Simulation summary

formula  symmetry  system  theory  result
orthorhombic K<sub>2</sub>PdAs<sub>2</sub>  Cmcm  temp. 300 K  r2SCAN+rVV10  lattice thermal conductivity along the a axis within a single 100 nm grain 0.61 W m-1 K-1; grain-interior phonon thermal conductivity parallel to b at 100 nm grain size 0.56 W m-1 K-1; intragranular κ<sub>lat</sub> along the c axis (grain size 100 nm) 0.96 W m-1 K-1
hexagonal WMo<sub>3</sub>Te<sub>2</sub>Se<sub>6</sub>  P-6m2  temp. 300 K  r2SCAN+rVV10  lattice thermal conductivity along the a axis within a single 100 nm grain 18 W m-1 K-1; grain-interior phonon thermal conductivity parallel to b at 100 nm grain size 18 W m-1 K-1; intragranular κ<sub>lat</sub> along the c axis (grain size 100 nm) 0.36 W m-1 K-1
monoclinic Ba<sub>2</sub>Cu(PO<sub>4</sub>)<sub>2</sub>  C2/m  temp. 300 K  DFT (r2SCAN)  lattice thermal conductivity along the a axis within a single 100 nm grain 1.9 W m-1 K-1; grain-interior phonon thermal conductivity parallel to b at 100 nm grain size 2.6 W m-1 K-1; intragranular κ<sub>lat</sub> along the c axis (grain size 100 nm) 1.9 W m-1 K-1
monoclinic K<sub>2</sub>B<sub>2</sub>Se<sub>7</sub>  C2/c  temp. 600 K  r2SCAN+rVV10  lattice thermal conductivity along the a axis within a single 100 nm grain 0.52 W m-1 K-1; grain-interior phonon thermal conductivity parallel to b at 100 nm grain size 0.31 W m-1 K-1; intragranular κ<sub>lat</sub> along the c axis (grain size 100 nm) 0.41 W m-1 K-1
hocartite (Ag<sub>2</sub>FeSnS<sub>4</sub>)  -  temp. 300 K  DFT (r2SCAN)  lattice thermal conductivity along the a axis within a single 100 nm grain 1.2 W m-1 K-1; grain-interior phonon thermal conductivity parallel to b at 100 nm grain size 1.2 W m-1 K-1; intragranular κ<sub>lat</sub> along the c axis (grain size 100 nm) 0.64 W m-1 K-1
monoclinic Sr<sub>2</sub>TmTaO<sub>6</sub>  P2<sub>1</sub>/c  temp. 300 K  DFT (r2SCAN)  lattice thermal conductivity along the a axis within a single 100 nm grain 2.6 W m-1 K-1; grain-interior phonon thermal conductivity parallel to b at 100 nm grain size 2.5 W m-1 K-1; intragranular κ<sub>lat</sub> along the c axis (grain size 100 nm) 2.6 W m-1 K-1
orthorhombic Ba<sub>3</sub>AlAs<sub>3</sub>  Cmce  temp. 300 K  r2SCAN+rVV10  lattice thermal conductivity along the a axis within a single 100 nm grain 0.79 W m-1 K-1; grain-interior phonon thermal conductivity parallel to b at 100 nm grain size 0.81 W m-1 K-1; intragranular κ<sub>lat</sub> along the c axis (grain size 100 nm) 0.82 W m-1 K-1
InAl2Sb3  Cc  at 600 K  r2SCAN+rVV10  lattice thermal conductivity along the a axis within a single 100 nm grain 2.9 W m-1 K-1; grain-interior phonon thermal conductivity parallel to b at 100 nm grain size 2.5 W m-1 K-1; intragranular κ<sub>lat</sub> along the c axis (grain size 100 nm) 2.8 W m-1 K-1
orthorhombic Cu<sub>3</sub>TaTe<sub>2</sub>Se<sub>2</sub>  Cmm2  temp. 300 K  r2SCAN+rVV10  lattice thermal conductivity along the a axis within a single 100 nm grain 2.7 W m-1 K-1; grain-interior phonon thermal conductivity parallel to b at 100 nm grain size 2.4 W m-1 K-1; intragranular κ<sub>lat</sub> along the c axis (grain size 100 nm) 2.3 W m-1 K-1
monoclinic SrMg<sub>3</sub>TiN<sub>4</sub>  Cm  temp. 300 K  DFT (r2SCAN)  lattice thermal conductivity along the a axis within a single 100 nm grain 4.5 W m-1 K-1; grain-interior phonon thermal conductivity parallel to b at 100 nm grain size 9.2 W m-1 K-1; intragranular κ<sub>lat</sub> along the c axis (grain size 100 nm) 4.2 W m-1 K-1
ZnBeS2  P3m1  at 300 K  DFT (r2SCAN)  lattice thermal conductivity along the a axis within a single 100 nm grain 14 W m-1 K-1; grain-interior phonon thermal conductivity parallel to b at 100 nm grain size 14 W m-1 K-1; intragranular κ<sub>lat</sub> along the c axis (grain size 100 nm) 7.1 W m-1 K-1
δ-Y2S3  P21/m  at 300 K  DFT (r2SCAN)  lattice thermal conductivity along the a axis within a single 100 nm grain 1.7 W m-1 K-1; grain-interior phonon thermal conductivity parallel to b at 100 nm grain size 3.0 W m-1 K-1; intragranular κ<sub>lat</sub> along the c axis (grain size 100 nm) 1.4 W m-1 K-1
hexagonal MoI<sub>3</sub>  P6<sub>3</sub>/mcm  temp. 300 K  r2SCAN+U+rVV10  lattice thermal conductivity along the a axis within a single 100 nm grain 0.45 W m-1 K-1; grain-interior phonon thermal conductivity parallel to b at 100 nm grain size 0.45 W m-1 K-1; intragranular κ<sub>lat</sub> along the c axis (grain size 100 nm) 5.0 W m-1 K-1
trigonal CaGeSeO<sub>6</sub>  P-31c  temp. 600 K  DFT (r2SCAN)  lattice thermal conductivity along the a axis within a single 100 nm grain 6.2 W m-1 K-1; grain-interior phonon thermal conductivity parallel to b at 100 nm grain size 6.2 W m-1 K-1; intragranular κ<sub>lat</sub> along the c axis (grain size 100 nm) 2.5 W m-1 K-1
KYSiS4  P21  at 300 K  DFT (r2SCAN)  lattice thermal conductivity along the a axis within a single 100 nm grain 1.2 W m-1 K-1; grain-interior phonon thermal conductivity parallel to b at 100 nm grain size 1.2 W m-1 K-1; intragranular κ<sub>lat</sub> along the c axis (grain size 100 nm) 0.52 W m-1 K-1
orthorhombic CaAgAs  Pnma  temp. 300 K  DFT (r2SCAN)  lattice thermal conductivity along the a axis within a single 100 nm grain 1.0 W m-1 K-1; grain-interior phonon thermal conductivity parallel to b at 100 nm grain size 1.1 W m-1 K-1; intragranular κ<sub>lat</sub> along the c axis (grain size 100 nm) 0.89 W m-1 K-1
orthorhombic Rb<sub>2</sub>MoO<sub>3</sub>(SeO<sub>3</sub>)  Pnma  temp. 300 K  DFT (r2SCAN)  grain-interior phonon thermal conductivity parallel to b at 100 nm grain size 0.60 W m-1 K-1; intragranular κ<sub>lat</sub> along the c axis (grain size 100 nm) 0.47 W m-1 K-1
monoclinic Sr<sub>2</sub>CaWO<sub>6</sub>  P2<sub>1</sub>/c  temp. 600 K  DFT (r2SCAN)  lattice thermal conductivity along the a axis within a single 100 nm grain 1.4 W m-1 K-1; grain-interior phonon thermal conductivity parallel to b at 100 nm grain size 1.4 W m-1 K-1; intragranular κ<sub>lat</sub> along the c axis (grain size 100 nm) 1.5 W m-1 K-1
monoclinic Ba(SCN)Cl  P2<sub>1</sub>/m  temp. 300 K  DFT (r2SCAN)  lattice thermal conductivity along the a axis within a single 100 nm grain 1.3 W m-1 K-1; intragranular κ<sub>lat</sub> along the c axis (grain size 100 nm) 0.69 W m-1 K-1
trigonal MgBr<sub>2</sub>  P-3m1  temp. 300 K  r2SCAN+rVV10  lattice thermal conductivity along the a axis within a single 100 nm grain 4.9 W m-1 K-1; grain-interior phonon thermal conductivity parallel to b at 100 nm grain size 4.9 W m-1 K-1; intragranular κ<sub>lat</sub> along the c axis (grain size 100 nm) 0.63 W m-1 K-1
AgGa3As2Se2  P-4m2  at 300 K  DFT (r2SCAN)  lattice thermal conductivity along the a axis within a single 100 nm grain 2.4 W m-1 K-1; grain-interior phonon thermal conductivity parallel to b at 100 nm grain size 2.4 W m-1 K-1; intragranular κ<sub>lat</sub> along the c axis (grain size 100 nm) 0.57 W m-1 K-1
rhombohedral CaPd(CO<sub>3</sub>)<sub>2</sub>  R-3  temp. 600 K  DFT (r2SCAN)  lattice thermal conductivity along the a axis within a single 100 nm grain 2.4 W m-1 K-1; grain-interior phonon thermal conductivity parallel to b at 100 nm grain size 2.4 W m-1 K-1; intragranular κ<sub>lat</sub> along the c axis (grain size 100 nm) 1.9 W m-1 K-1
rhombohedral RbEuO<sub>2</sub>  R-3m  temp. 300 K  DFT (r2SCAN)  lattice thermal conductivity along the a axis within a single 100 nm grain 6.4 W m-1 K-1; grain-interior phonon thermal conductivity parallel to b at 100 nm grain size 6.4 W m-1 K-1; intragranular κ<sub>lat</sub> along the c axis (grain size 100 nm) 2.8 W m-1 K-1
tetragonal Ga<sub>2</sub>SiS  I-42d  temp. 300 K  DFT (r2SCAN)  lattice thermal conductivity along the a axis within a single 100 nm grain 5.5 W m-1 K-1; grain-interior phonon thermal conductivity parallel to b at 100 nm grain size 5.5 W m-1 K-1; intragranular κ<sub>lat</sub> along the c axis (grain size 100 nm) 5.3 W m-1 K-1